First-principles data

Formula, Symmetry, Case, Theory, Surface electron affinity [eV]
InAl3Sb4, P-43m, "(110)-oriented surface, InAlSb2-terminated, with Al2Sb2 beneath, from the bulk band edges", HSE06, 3.60
Sc2(CN2)3, R-3c, "(01-12) surface, ending in N over C, from the bulk band edges", HSE06, 2.84
Ca2SnO2S2, C2/m, "(20-1)-oriented surface, Ca-terminated, with O beneath, from the bulk band edges", HSE06, 1.94
HgZn4Se2Te3, R3m, "(11-20) surface, 8.5 Å film", AM05, 3.54